Computed values

compound & symmetry & system & functional & result \\
\hline
cubic ruthenium diselenide & - & (110) surface, outermost layer Se, subsurface Ru2Se2, from the bulk band edges & r²SCAN & conduction band minimum below the vacuum level 4.9 eV \\
SrCmVO4 & Aem2 & - & r²SCAN+U & m_e* 2.40 m_0 \\
RbYSnTe3 & P21/m & - & r²SCAN+rVV10 & average partial charge on rubidium by Bader partitioning 0.80 e; average partial charge on yttrium by Bader partitioning 1.87 e; average partial charge on tin by Bader partitioning 0.49 e; average partial charge on tellurium by Bader partitioning -1.05 e \\
InSb2S4F & C2/m & - & HSE06 with spin–orbit coupling & intrinsic electrical conductivity in the most conductive direction divided by the relaxation time at 900 K 0.00010 ×10¹⁸ per Ω m s; σ/τ (no doping, second principal direction, T = 900 K) 9e-05 ×10¹⁸ per Ω m s; smallest eigenvalue of the σ/τ tensor at zero doping and 900 K 4.9e-05 ×10¹⁸ per Ω m s \\